DFT results

Crystal; Space group; Theory; Result; observed
monoclinic barium carbonate; -; r²SCAN shifted to the HSE06 gap; "static refractive index n(0) 1.64; high-frequency relative permittivity 2.67; 589 nm refractive index 1.65; zero-frequency electronic birefringence Δn(0) 0.158; birefringence at a wavelength of 589 nm 0.166; Abbe value 63"; BaCO3 (witherite, Pnma): refractive index 1.6 (powder, pigment, direction-averaged), size of the birefringence 0.148 (at 589 nm, gamma minus alpha)
scandium gallium bromide (ScGaBr4); C2/m; r²SCAN+rVV10 shifted to the HSE06 gap; "static refractive index n(0) 2.14; high-frequency relative permittivity 4.60; 589 nm refractive index 2.30; zero-frequency electronic birefringence Δn(0) 0.290; birefringence at a wavelength of 589 nm 0.447; lowest photon energy with direct absorption coefficient α_dir ≥ 1 μm⁻¹ 2.88 eV"; -
CsDySe2O8; P-3; r²SCAN shifted to the HSE06 gap; "static refractive index n(0) 1.61; high-frequency relative permittivity 2.60; 589 nm refractive index 1.63; zero-frequency electronic birefringence Δn(0) 0.019; birefringence at a wavelength of 589 nm 0.019; Abbe value 56"; -
rubidium potassium uranium oxide (Rb3K2UO6); C2/m; r²SCAN shifted to the HSE06 gap; "static refractive index n(0) 2.06; high-frequency relative permittivity 4.23; 589 nm refractive index 2.02"; -
cerium platinum chloride (CePtCl6); C2/m; r²SCAN shifted to the HSE06 gap with spin–orbit coupling; "static refractive index n(0) 2.19; high-frequency relative permittivity 4.79; 589 nm refractive index 2.75; zero-frequency electronic birefringence Δn(0) 0.421; birefringence at a wavelength of 589 nm 1.427; lowest photon energy with direct absorption coefficient α_dir ≥ 1 μm⁻¹ 1.73 eV"; -
thallium iron chloride (Tl2FeCl4); P21; r²SCAN+U+rVV10 shifted to the HSE06 gap; "static refractive index n(0) 1.96; high-frequency relative permittivity 3.83; 589 nm refractive index 2.01; zero-frequency electronic birefringence Δn(0) 0.067; birefringence at a wavelength of 589 nm 0.075; Abbe value 23"; -
TbAl3Cl12; P3112; r²SCAN+rVV10 shifted to the HSE06 gap; "static refractive index n(0) 1.63; high-frequency relative permittivity 2.66; 589 nm refractive index 1.65; zero-frequency electronic birefringence Δn(0) 0.008; birefringence at a wavelength of 589 nm 0.009; Abbe value 47"; -
GaS2BrO8; C2/m; r²SCAN shifted to the HSE06 gap; "static refractive index n(0) 1.66; high-frequency relative permittivity 2.77; 589 nm refractive index 1.69; zero-frequency electronic birefringence Δn(0) 0.259; birefringence at a wavelength of 589 nm 0.288; Abbe value 41"; -